{"formula": "CaHf₄Rh₅", "sg": "#123", "xc": "DFT-r2SCAN", "Vzz at the Ca nucleus [×10²¹ V/m²]": -3.57, "EFG asymmetry (Ca)": 0.00, "absolute value of the nuclear quadrupole coupling constant of calcium [MHz]": 3.52, "highest nuclear quadrupole resonance frequency of calcium [MHz]": 0.755}
{"formula": "LaTi₂CoIr", "sg": "#63", "xc": "DFT-r2SCAN", "E_form [eV per atom]": -0.51}
{"formula": "TiAuAl", "sg": "#216", "case": "temperature: 600 K", "xc": "DFT-r2SCAN", "κL [W/mK]": 11, "lattice thermal conductivity κl in the absence of isotopic disorder [W/mK]": 12, "phonon thermal conductivity for a grain size of 100 nm [W/mK]": 6.6, "phonon thermal diffusivity Dph [mm²/s]": 5.3, "volumetric specific heat at constant volume [MJ/(m³ K)]": 2.17, "specific-heat-weighted anharmonic phonon linewidth in percent of frequency": 1.2}
{"formula": "ordered In₀.₈Ga₀.₂Sb", "sg": "#44", "case": "-2.4% (001) biaxial strain", "xc": "DFT-PBEsol", "softest optical mode frequency at q = 0 (negative if unstable) [cm^-1]": 31.94}
{"formula": "LaNiC", "sg": "#131", "xc": "DFT-r2SCAN", "position of the reflectivity dip [nm]": 600, "dip reflectivity R_dip [%]": 41}
{"formula": "ordered InSb₀.₅As₀.₅", "sg": "#122", "case": "temperature: 300", "xc": "DFT-HSE06", "HSE06 κph(300 K) along the crystallographic c axis from the Peierls–Boltzmann equation [W/mK]": 13.32}
{"formula": "YZnAl2", "sg": "Cmcm", "xc": "DFT-r2SCAN", "imaginary dielectric function ε2 (interband only) at 0.5 eV": 48, "imaginary dielectric function ε2 (interband only) at 0.75 eV": 48, "imaginary dielectric function ε2 (interband only) at 1 eV": 35, "imaginary dielectric function ε2 (interband only) at 1.25 eV": 30, "imaginary dielectric function ε2 (interband only) at 1.5 eV": 25, "imaginary dielectric function ε2 (interband only) at 2 eV": 22}
{"formula": "Ca6GaN5", "sg": "P63/mcm", "xc": "DFT-r2SCAN", "bulk modulus [GPa]": 79}
{"formula": "Nb2W3", "sg": "I4/mmm", "case": "(110) surface", "xc": "DFT-r2SCAN", "work function [eV]": 4.64}
{"formula": "CsMgBeBr₅", "sg": "#1", "xc": "PET-MAD-S 1.6 (machine-learned potential)", "softest optical mode frequency at q = 0 (negative if unstable) [cm^-1]": 30.51}
{"formula": "Sr₂Pt₂Al", "sg": "#43", "xc": "DFT-r2SCAN", "unscreened plasma frequency [eV]": 2.59, "Fermi velocity vF (rms) [×10⁵ m/s]": 3.52, "product of resistivity and mean free path [×10⁻¹⁶ Ω m²]": 29.1, "minimum plasma frequency [eV]": 2.01, "max. plasma freq. [eV]": 3.19, "resistivity–mean free path product along the best axis [×10⁻¹⁶ Ω m²]": 20.1}
{"formula": "CaHfIrAl", "sg": "#216", "xc": "DFT-PBEsol", "calculated direct band gap [eV]": 1.582}
{"formula": "RuRh₂Au", "sg": "#123", "xc": "DFT-r2SCAN", "N_4d(EF) of Ru in states/(eV·Ru atom)": 1.13, "N_4d(EF) of Rh in states/(eV·Rh atom)": 0.89, "N_5d(EF) of Au in states/(eV·Au atom)": 0.27}
{"formula": "V₃NiP₄", "sg": "#6", "xc": "DFT-r2SCAN", "nearest-neighbour V–P distance [Å]": 2.30, "nearest-neighbour Ni–P distance [Å]": 2.32}
{"formula": "HgZn₃Se₃Te", "sg": "#160", "xc": "r2SCAN+rVV10", "effective mass of electrons [m₀]": 0.07}
{"formula": "Sr₄O₃", "sg": "#215", "xc": "vdW-DF-C09", "maximum zone-centre phonon frequency ω_max of the modelled cell [cm^-1]": 373.6}